Simulation summary

## Co1 H3 Li1 (space group Pm-3m, no. 221)
DFT (r2SCAN) results
density ρ: 3.42 g/cm³
energy of cohesion: 2.90 eV per atom
N(E<sub>F</sub>): 0.06 per eV per atom

## MgAgSb (space group F-43m)
r2SCAN+rVV10 results
density ρ: 5.79 g/cm³
ΔE vs. competing phases: 48 meV per atom
energy of cohesion: 2.82 eV per atom